InZnTiHf [#99]
functional: PET-OMAD-S (machine-learned potential)
unit cell volume (4 atoms): 71.56 Å³